| compound | symmetry | system | method | remark | result | experiment |
|---|---|---|---|---|---|---|
| Mg10(CN2)9BrCl | P3m1 | - | HSE06 hybrid DFT | - | computed smallest valence-to-conduction band separation at the same k-point 3.61 eV | - |
| yttrium hafnium nitride Y2HfN | Immm | - | PET-OMat-S (machine-learned potential) | without LO-TO splitting | highest phonon wavenumber at q = 0 (without LO–TO splitting) 435 cm^-1 | - |
| Sr2ZrO4 | Pbam | holes | r2SCAN + SOC | - | maximum PF/τ at 300 K 11 ×10¹⁰ W/(m K² s); maximum PF/τ at 600 K 19 ×10¹⁰ W/(m K² s); maximum PF/τ at 900 K 23 ×10¹⁰ W/(m K² s) | - |
| bismuth(III) telluride (Bi2Te3) | C2/m | spin polarisation off | r2SCAN+rVV10 | - | theoretical density 7.54 g/cm3; cohesive energy (E_coh) 2.77 eV per atom | Bi2Te3 (R-3m): density 7.856 g/cm³, cohesive energy 2.34 eV per atom (heats of formation) |
| V-W-Rh compound VWRh6 | P4/mmm | - | r2SCAN meta-GGA | - | minimum Rh–Rh interatomic distance 2.68 angstrom; V–Rh nearest-neighbor distance 2.68 angstrom; W–Rh nearest-neighbor distance 2.69 angstrom | - |
| InAlP2 | I-42d | (001) surface, ending in half a plane of InAl over 2 P, from the bulk band edges | r2SCAN meta-GGA | - | surface ionisation energy 5.20 eV | - |
| NiGeTaO6 | P42nm | - | r2SCAN+U | - | electron effective mass in the ab plane 1.5 m_e; electron effective mass along [001] 12 m_e | - |
| Cs3Ge2Cl9 | P3m1 | - | r2SCAN+rVV10 | - | volume per atom 29.4 Å³/atom | - |
| Y-Pd-Al compound YPd2Al | P63/mmc | - | BLYP | - | D(E) averaged from about 0.2 eV below to about 0.2 eV above EF 0.577 states/eV per atom | - |
| beryllium mercury sulfide BeHg3S4 | I-42m | - | DFT (PBEsol) | - | C13 58.87 GPa; C33 85.64 GPa; C44 31.02 GPa; isotropic Poisson ratio (VRH) 0.348; longitudinal wave velocity of the polycrystalline aggregate 3.757 km/s; aggregate shear-wave velocity VS 1.812 km/s | - |
| RbCoBr2F | P21/m | - | r2SCAN+U+rVV10 | - | electron density-of-states effective mass 17 m_e; Nc at 300 K 1.8e+21 per cm³; CB1–CB2 separation within the CBM spin channel 0.00 eV; mh 9.8 m_e; hole DOS effective mass 9.3 m_e; effective density of states for holes at T = 300 K 7.2e+20 per cm³ | - |
| AgGe2BO6 | C2/c | conduction-band electrons | r2SCAN + SOC | - | maximum PF/τ at 300 K 2.6 ×10¹⁰ W/(m K² s); maximum PF/τ at 600 K 7.3 ×10¹⁰ W/(m K² s); maximum PF/τ at 900 K 13 ×10¹⁰ W/(m K² s) | - |